Simulation summary

1. Na4GaAlTa2O10 in Pmc2_1, gap: HSE06, wavelength: 1550, thickness: 500: r2SCAN with independent particles and HSE06's gap, at 1550 nm refractive index n at 1550 nm (below the direct band gap) 1.87, optical birefringence at λ = 1550 nm (provided ħω is below the direct bandgap) 0.007